Computed values

Within MACE-MPA-0 (machine-learned potential), Ga5InB2Sb8 (No. 160) is found to have a shear modulus (Hill average) of 23.03 GPa, a Young's modulus (Hill average) of 60.21 GPa, an elastic constant C11 of 83.01 GPa, an elastic constant C12 of 35.37 GPa, an elastic constant C13 of 31.63 GPa and an elastic constant C33 of 107.0 GPa.